{"compound": "C6H4CsNO3", "space_group": "P2_1/c", "system": "Cl_O center, 4e (0.14, 0.49, 0.16), μ_i from equilibrium with the host's decomposition phases", "method": "r2SCAN+rVV10 with HSE06 band edges", "remark": "further charges may be stable", "E_form at the VBM (q = 0) [eV]": 2.80}